Calculated properties

HfZrPt4Zn2 (space group No. 123)
functional: r²SCAN
ηQ(Hf): 0.00
electric field gradient Vzz at Zr: -1.88 ×10²¹ V/m²
ηQ(Zr): 0.00

Pd3Pt2In4 (space group No. 12)
functional: r²SCAN
number of 5p electrons per indium atom in filled states: 2.1
centre of gravity of the occupied In 5p states with respect to the Fermi energy: -4.21 eV

CsSnPS4 (space group No. 62)
functional: r2SCAN+rVV10
bulk modulus K: 20 GPa

CaIr3Ga2 (space group No. 191)
functional: r²SCAN
absolute value of the nuclear quadrupole coupling constant of gallium: 40.3 MHz
position of the highest-frequency peak in the gallium NQR spectrum: 20.2 MHz